{"compound": "Ge2 O8 Si1 Sn1", "space_group": "C2/m, #12", "method": "B3LYP", "volume of the unit cell [Å³]": 233.8, "number of formula units Z": 2, "volume per atom [Å³]": 9.743}
{"compound": "B1 Ca2 Co2 Si1", "space_group": "C2/m, #12", "method": "r2SCAN", "unit-cell volume [Å³]": 212.3, "number of formula units Z": 2}
{"compound": "Ca1 Np1 P2 Rh5", "space_group": "P4/mmm, #123", "method": "r2SCAN", "unit cell volume [Å³]": 144.9, "number of formula units Z": 1}
{"compound": "Nb1 Pd1 S6 Ta1", "space_group": "Cm, #8", "method": "r2SCAN+D3(BJ)", "unit-cell volume (18 atoms) [Å³]": 347.0}
{"compound": "Cd1 Cu2 Ge1 S1 Se3", "space_group": "Cm, #8", "method": "MACE-MPA-0 (machine-learned potential)", "unit-cell volume [Å³]": 368.3, "number of formula units Z": 2}
{"compound": "B1 C5 Ga6 Nb12", "space_group": "P-31m, #162", "method": "SevenNet-l3i5 (machine-learned potential)", "cell volume V [Å³]": 356.6, "number of formula units Z": 1}
{"compound": "Br4 Hg1 Li2", "space_group": "P-42m, #111", "method": "r2SCAN+D3(BJ)-ATM", "volume of the conventional unit cell (Z = 1) [Å³]": 198.2}
{"compound": "Pt1 Ta7", "space_group": "I4/mmm, #139", "method": "r2SCAN", "unit-cell volume (Z = 2) [Å³]": 280.9}
{"compound": "antiperovskite Ni3InN", "method": "HSE06", "volume of the unit cell [Å³]": 56.15, "number of atoms in the cell": 5}
{"compound": "Cr1 Mn1 O8 V1 W1", "space_group": "Cmm2, #35", "method": "SevenNet-l3i5 (machine-learned potential)", "volume of the unit cell [Å³]": 263.5, "number of formula units Z": 2}
{"compound": "Co1 F2", "space_group": "Fm-3m, #225", "method": "r2SCAN+rVV10", "conventional cell volume [Å³]": 120.7, "number of formula units Z": 4}
{"compound": "Al2 As4 B1 Ga1", "space_group": "Pmm2, #25", "method": "r2SCAN+rVV10", "unit cell volume (8 atoms) [Å³]": 162.1}
{"compound": "Al3 Ga1 In3 N7", "space_group": "Cm, #8", "method": "HSE06", "unit cell volume (28 atoms) [Å³]": 350.6}
{"compound": "Al2 As2 Ga1 P1", "space_group": "Cm, #8", "method": "GFN1-xTB (tight binding)", "cell volume V (12 atoms) [Å³]": 265.0}
{"compound": "F1 Ge1 Sr1", "space_group": "R-3m, #166", "method": "PET-MAD-S 1.6 (machine-learned potential)", "cell volume (hexagonal axes, 18 atoms) [Å³]": 373.8}
{"compound": "Cr2 O5 Ti1", "space_group": "P-1, #2", "method": "r2SCAN+U", "unit cell volume [Å³]": 163.4, "number of formula units Z": 2, "volume per atom [Å³]": 10.21}
{"compound": "Ti8 Zr1", "space_group": "P6/mmm, #191", "method": "r2SCAN", "volume of the conventional unit cell (9 atoms) [Å³]": 159.9}
{"compound": "CsTi3Bi5", "space_group": "P6/mmm", "method": "r2SCAN+rVV10", "volume of the conventional unit cell (Z = 1) [Å³]": 272.1}
{"compound": "Hg3 Mg1 S1 Te3", "space_group": "Pmm2, #25", "method": "PBEsol", "unit cell volume [Å³]": 250.9, "number of atoms in the cell": 8, "volume per atom [Å³]": 31.36}
{"compound": "Ag4 In1", "space_group": "Ccce, #68", "method": "MACE-MPA-0 (machine-learned potential)", "unit cell volume [Å³]": 425.4, "number of atoms in the cell": 20}
{"compound": "B5 N4 Sb1", "space_group": "I-4, #82", "method": "PBEsol", "unit-cell volume (Z = 2) [Å³]": 157.5}
{"compound": "Ge1 Si1 Sn2", "space_group": "Cm, #8", "method": "PET-MAD-S 1.6 (machine-learned potential)", "conventional cell volume [Å³]": 181.5, "number of atoms in the cell": 8, "volume per atom [Å³]": 22.69}
{"compound": "Ag2 Cd1 S1 Sn1 Te3", "space_group": "Cm, #8", "method": "r2SCAN", "cell volume (Z = 2) [Å³]": 501.0, "volume per atom [Å³]": 31.31}
{"compound": "Au3 Cu7", "space_group": "C2/m, #12", "method": "EAM (force field)", "cell volume V (Z = 2) [Å³]": 264.1}
{"compound": "B1 C1 Mn4", "space_group": "P4/mbm, #127", "method": "PBEsol", "unit cell volume [Å³]": 200.5, "number of formula units Z": 4}
{"compound": "As4 Cd1 Ge2 Zn1", "space_group": "I-4, #82", "method": "r2SCAN", "conventional cell volume (16 atoms) [Å³]": 382.1, "volume per atom [Å³]": 23.88}
{"compound": "Hg1 Pb1 Sr2", "space_group": "Fm-3m, #225", "method": "r2SCAN", "cell volume V (16 atoms) [Å³]": 531.8}
{"compound": "Pb1 Se2 Zn1", "space_group": "P4/mmm, #123", "method": "PBEsol", "unit-cell volume [Å³]": 94.83, "number of formula units Z": 1}
{"compound": "Al3 Ni1 Ru2", "space_group": "Cmmm, #65", "method": "PBEsol", "cell volume V (Z = 2) [Å³]": 152.7}
{"compound": "ZrSe3", "space_group": "P21/m", "method": "PBE+D3", "conventional cell volume [Å³]": 184.8, "number of atoms in the cell": 8, "volume per atom [Å³]": 23.10}
{"compound": "Ca2 O4 Sn1", "space_group": "Pbam, #55", "method": "r2SCAN", "volume of the unit cell [Å³]": 182.3, "number of atoms in the cell": 14, "volume per atom [Å³]": 13.02}
{"compound": "Co1 Ga1 S7 Sm3", "space_group": "P63, #173", "method": "PBE", "unit cell volume (24 atoms) [Å³]": 507.4}